{"compound": "monoclinic Ni4AuSn", "space_group": "C2/m, No. 12", "method": "SevenNet-0 (machine-learned potential)", "unit cell volume [Å³]": 163.9, "number of formula units Z": 2}
{"compound": "hexagonal CrNiGe", "space_group": "P63/mmc, No. 194", "method": "PET-OMat-S (machine-learned potential)", "remark": "not the ground state", "unit cell volume [Å³]": 76.64, "number of formula units Z": 2}